When CoPd3Te8 in C2/m, no. 12 is calculated with r2SCAN+rVV10, the 5p orbital population per Te atom (occupied states) is 4.1 and the E_F-referenced center of mass of the occupied Te 5p partial DOS is -3.47 eV.